TiN gate on 1.2 nm HfO2 with a 0.4 nm SiO2 interfacial layer and an oxygen plane incorporating 2 C and 1 N
functional: VASP (PBE)
threshold voltage: 0.290 V
channel charge: 9.73 10¹²/cm²
effective work function: 4.47 eV